compound  space group  method  result
Ni2CaO4  P2/c  r2SCAN+U  number of electrons in occupied 3d states per Ni atom 8.1; mean energy of the filled nickel 3d states measured from the valence band edge -3.56 eV; number of electrons in occupied 2p states per O atom 5.1; mean energy of the filled oxygen 2p states measured from the valence band edge -3.26 eV
Na6Hf2O7  P-1  r²SCAN  number of electrons in occupied 5d states per Hf atom 1.8; mean energy of the filled hafnium 5d states measured from the valence band edge -2.43 eV; number of electrons in occupied 2p states per O atom 5.1; mean energy of the filled oxygen 2p states measured from the valence band edge -1.39 eV